r²SCAN+rVV10 predicts that LaSeF (lanthanum fluoride selenide) (space group P6_3/mmc, no. 194) has a hole effective mass mh* in the (001) plane of 0.97 m_0 and a c-axis hole mass mh,c of 3.6 m_0.
DFT-r2SCAN gives GaTa(PO4)2(SO4) (space group Cc, no. 9) a c-axis hole mass mh,c of 3.5 m_0 and a mh* along b of 3.9 m_0.
r²SCAN+rVV10 gives K2LiPSe4 (space group Fddd, no. 70) a mh* along b of 0.73 m_0, a mh* along a of 1.1 m_0 and a c-axis hole mass mh,c of 3.6 m_0.
DFT-r2SCAN predicts that CsYbP2O7 (space group P21/c) has a mh* along b of 25 m_0 and a hole effective mass at 8° from [101] of 36 m_0.
DFT-r2SCAN predicts that weberite-type La3TaO7 has a mh* along a of 1.1 m_0, a c-axis hole mass mh,c of 4.5 m_0 and a mh* along b of 5.3 m_0.
DFT-r2SCAN predicts that Ca3Tm2UN6 (space group C2/m) has an effective hole mass along a direction 9° from the a axis of 3.3 m_0, a mh* (9° from c*) of 4.0 m_0 and a mh* along b of 6.1 m_0.
r²SCAN+U gives MgZnMnF6 (space group P-31c, no. 163) a hole effective mass mh* in the (001) plane of 39 m_0.
DFT-r2SCAN gives RbH3Cl4 (space group R-3c, no. 167) a hole effective mass mh* in the (001) plane of 24 m_0 and a c-axis hole mass mh,c of 6.1 m_0.
r²SCAN+rVV10 predicts that Rb3KW2S8 (space group P-3m1, no. 164) has a hole effective mass mh* in the (001) plane of 1.6 m_0 and a c-axis hole mass mh,c of 7.8 m_0.
DFT-r2SCAN predicts that Cs5ReO6 (space group C2/m, no. 12) has a hole effective mass at 6° from [101] of 3.1 m_0, a hole effective mass at 8° from [10−1] of 11 m_0 and a mh* along b of 13 m_0.
r²SCAN+rVV10 gives BaLaGaS4 (space group P2_1/m, no. 11) a mh* along b of 0.26 m_0, an effective hole mass along a direction 7° from the a axis of 2.8 m_0 and a mh* (7° from c*) of 5.5 m_0.
DFT-r2SCAN gives TlBa2LaF8 (space group I-4m2, no. 119) a hole effective mass mh* in the (001) plane of 2.8 m_0.
DFT-r2SCAN gives Mg2Pd3O8 (space group C2/m) an effective hole mass along a direction tilted 5° from the c axis of 1.9 m_0, a mh at 5° to the (100) plane normal of 3.9 m_0 and a mh* along b of 4.3 m_0.
r²SCAN+rVV10 gives Si2As2O7 (space group P-1) an effective hole mass along a direction 4° from the a axis of 3.3 m_0, a hole mass 15° off the (010) normal of 15 m_0 and a mh* (15° from c*) of 29 m_0.
DFT-r2SCAN gives NaEuSiO4 (space group Pnma) a mh* along b of 1.2 m_0, a mh* along a of 5.5 m_0 and a c-axis hole mass mh,c of 6.0 m_0.
r²SCAN+rVV10 gives K3LiNp2S6 (space group C2/m) a mh* along b of 9.9 m_0, a hole effective mass at 4° from [10−1] of 18 m_0 and a hole effective mass at 9° from [101] of 38 m_0.